hexagonal Tm(0001)/trigonal SnS2(0001) / r2SCAN+rVV10 with HSE06 band edges (remark: this method failed a lab check: a barrier's change between two metals on one substrate; 4f levels left out) / electron barrier height: 1.24 eV / hole barrier height: 1.04 eV
Nb2CS2 contact to MoSSe monolayer (S side down) / r2SCAN+rVV10 with HSE06 band edges (remark: this method failed a lab check: a barrier's change between two contacts, against spectra) / electron barrier height: 1.155 eV / hole barrier height: 0.792 eV
I4/mmm In(001) on Fm-3m BaS(100), fit 2 / r2SCAN+rVV10 with HSE06 band edges (remark: this method failed a lab check: a barrier's change between two metals on one substrate) / electron barrier height: 0.411 eV / hole barrier height: 2.65 eV
C15 YNi2(111)/tetragonal Ba2PbO4(001) / r2SCAN+rVV10 with HSE06 band edges (remark: this method failed a lab check: a barrier's change between two metals on one substrate) / electron barrier height: -0.318 eV / hole barrier height: 2.73 eV